[DFT-LDA] Ti6InGaN2 [Fm-3m]: density of states within about 0.4 eV of the Fermi energy = 1.046 states/eV per atom, highest zone-center phonon frequency of the computed cell = 654.9 cm-1
[r2SCAN+rVV10 with HSE06 band edges] TaO2 (100) [P42/mnm]/Mg4Nb2O9 (0001) [P-3c1] (remark: this method failed a lab check: a barrier's change between two metals on one substrate): Schottky barrier Φn = 2.18 eV, Schottky barrier Φp = 3.07 eV
[r2SCAN+rVV10] SrAl2Te4 [Cccm]: mean atomic volume = 33 Å³/atom
[HSE12s] FeCu2Zn [P4/mmm] (remark: doubtful: the run may have ended in a false, metastable or unconverged electronic or spin state): density of states within about 0.4 eV of the Fermi energy = 0.286 states/eV per atom, maximum atom-resolved spin moment = 3.583 μ_B
[AM05] La3Co(001) surface [Pnma], 13.0 Å thin film: density of states within about 0.2 eV of the Fermi energy = 1.194 states/eV per atom
[HSE12s] AlAuB4 [P6/mmm], at 6 GPa: density of states within about 0.2 eV of the Fermi energy = 0.095 states/eV per atom
[r2SCAN+U] ZnCoGeO4 [P4122]: largest phonon frequency in the Brillouin zone = 717 cm-1, mean vibrational frequency = 374 cm-1, first-moment Debye temperature = 718 K, widest phononic band gap = 13 cm-1, zero-point vibrational energy = 69.6 meV/atom, specific heat cv at 298 K = 0.502 J g⁻¹ K⁻¹
[r2SCAN+rVV10] Mo4S3SeTe4 [P3m1], +0.8% biaxial strain in the (0001) plane: softest optical mode frequency at q = 0 (negative if unstable) = 15.63 cm-1
[DFT (PBEsol)] Pd2Te3 [R-3m]: crystal density = 8.580 g/cc, mean nearest-neighbour (NN) spacing = 2.658 Å, a-axis lattice constant = 4.031 Å, cell parameter along the c axis = 49.16 Å, average distance from the Pd site to its 6 nearest neighbors = 2.669 Å
[r2SCAN meta-GGA] Mo3OsBe8 [P3m1]: ħω_p (intraband, unscreened) = 4.13 eV, lowest bare plasma energy over all polarisations = 3.91 eV, lowest volume plasmon energy Ep = 8.38 eV, solar energy absorption of an opaque layer = 39 %, luminous transmittance of a 10 nm thick film = 17 %, hyperbolic spectral bandwidth Δ(ħω) = 0.00 eV
[r2SCAN meta-GGA] TiNb5 [C2/m]: reflectance (λ = 450 nm) = 54 %, reflectance (λ = 550 nm) = 53 %, reflectance (λ = 633 nm) = 56 %, reflectance (λ = 650 nm) = 59 %
[r2SCAN meta-GGA] 2H-WS2, rhenium atom occupying a tungsten lattice site (ReW) (remark: the donor level of Re_W is probably too deep): (0/+) donor level above the valence band = 0.87 eV, (−/0) acceptor level above the valence band = 1.18 eV
[r2SCAN meta-GGA] NbCoNiRh [Pmmm]: absolute value of the nuclear quadrupole coupling constant of cobalt = 34.0 MHz, highest ν_NQR(Co) = 7.07 MHz, Vzz(Ni) = 1.73 ×10²¹ V/m², η of the EFG at Ni = 0.52, absolute value of the nuclear quadrupole coupling constant of nickel = 6.77 MHz, highest ν_NQR(Ni) = 3.53 MHz
[r2SCAN+U] K2Cu(CO3)2 [Fdd2]: Bader partial charge averaged over K sites = 0.88 e, Bader partial charge averaged over Cu sites = 1.23 e, Bader partial charge averaged over C sites = 2.35 e, Bader partial charge averaged over O sites = -1.28 e
[r2SCAN meta-GGA] Zn2SnS4 [I-42m], calculated at 600 K: phonon frequency below which 50% of the heat is carried for a grain size of 100 nm = 51 cm-1, phonon frequency below which 90% of the heat is carried for a grain size of 100 nm = 92 cm-1
[r2SCAN+rVV10] Ca4PAt5 [C2/m]: mean Bader basin volume V_Bader of Ca = 14.9 Å3, mean Bader basin volume V_Bader of P = 41.8 Å3, mean Bader basin volume V_Bader of At = 54.0 Å3
[r2SCAN+U] MgNiO2 [I41/amd]: Ni 3d electron count per atom (filled states) = 8.2, barycentre of the filled part of the Ni 3d band referenced to the valence band edge Ev = -2.49 eV, O 2p electron count per atom (filled states) = 5.4, barycentre of the filled part of the O 2p band referenced to the valence band edge Ev = -2.73 eV
[r2SCAN+rVV10] NdYCl3 [C2/m] (remark: 4f levels left out): hull distance = 3 meV/atom, crystal density = 4.18 g/cc
[r2SCAN meta-GGA] Ta2Zn3Al3 [Pmmm]: interband imaginary permittivity ε″ at 0.5 eV = 22, interband imaginary permittivity ε″ at 0.75 eV = 20, interband imaginary permittivity ε″ at 1 eV = 19, interband imaginary permittivity ε″ at 1.25 eV = 18, interband imaginary permittivity ε″ at 1.5 eV = 16, interband imaginary permittivity ε″ at 2 eV = 16
[HSE06+SOC] Ag2SnSe2S [Cmc21]: intrinsic S at T = 600 K (DOS scattering model) = -630 uV/K, intrinsic S at T = 900 K (DOS scattering model) = -404 uV/K
[r2SCAN shifted to the HSE06 gap] LiEu(SO4)2 [P-4n2]: RI (long-wavelength limit) = 1.63, optical dielectric constant = 2.66, refractive index n (λ = 589 nm) = 1.70, birefringence in the long-wavelength limit = 0.082, Δn at 589 nm = 0.118, νd = 7.5
[r2SCAN meta-GGA] Pd4Pt4Sn [I4/mmm]: Pd 4d electron count per atom (filled states) = 9.3, centre of gravity of the occupied Pd 4d states with respect to the Fermi energy = -2.82 eV, Pt 5d electron count per atom (filled states) = 9.0, centre of gravity of the occupied Pt 5d states with respect to the Fermi energy = -3.07 eV, Sn 5s electron count per atom (filled states) = 1.3, centre of gravity of the occupied Sn 5s states with respect to the Fermi energy = -8.53 eV
[r2SCAN meta-GGA] Y5Cu2In [I4/mcm]: In 5p electron count per atom (filled states) = 2.7, centre of gravity of the occupied In 5p states with respect to the Fermi energy = -1.53 eV
[HSE06 hybrid DFT] Bi4Ti3O12 [Pc], (010) surface, ending in 2 O over 2 O and O, from the bulk band edges: surface ionization energy = 7.2 eV
[PET-OMat-S+D3(BJ) (machine-learned potential)] SnSSe [P63mc] (remark: without LO-TO splitting): maximum zone-center phonon frequency (no LO-TO splitting) = 322 cm-1
[HSE12s] V5Si(010) surface [Cmmm], 18.3 Å thin film: workfunction = 4.9 eV
[r2SCAN meta-GGA] UNiZn [P-62m]: highest magnetic moment on any atom = 1.95 μ_B, saturation magnetisation μ_0M_s = 0.00 T, absolute spin polarisation at the Fermi level = 0.00 %, energy of the lowest non-ferromagnetic order relative to the ferromagnetic state = -11 meV per magnetic atom
[HSE06 hybrid DFT] calciborite (CaB2O4) [Pccn], (110)-oriented surface, Ca termination above O, from the bulk band edges: E_vac − E_CBM = -2.3 eV
[r2SCAN shifted to the HSE06 gap] BaIn2(P2O7)2 [C2/c]: RI (long-wavelength limit) = 1.64, optical dielectric constant = 2.70, refractive index n (λ = 589 nm) = 1.66, birefringence in the long-wavelength limit = 0.017, Δn at 589 nm = 0.018, νd = 72
[r2SCAN meta-GGA] Ti2N2S [P63/mmc]: maximum ρλ over the transport axes = 546 ×10⁻¹⁶ Ω m²
[DD-RSH-CAM] sphalerite ZnSe, iron atom occupying a zinc lattice site (FeZn): (0/+) donor level above the valence band = 0.61 eV, (0/+) donor level below the conduction band = 2.44 eV [lab value: ZnSe (F-43m): defect level above the valence band 1.1 eV (for Fe, donor (0/+), substitutional on cation site)]
[r2SCAN meta-GGA] Cr3NiSb4 [P-3m1]: real part of the dielectric function at 633 nm = 3.7, optical dielectric constant (imaginary part, 633 nm) = 17